DFT results

Q: What does rev-vdW-DF2 give for Sr<sub>4</sub>PbTe<sub>5</sub> (I4/m)?
A: The cell volume is 737.1 Å³ and the number of atoms in the cell is 20.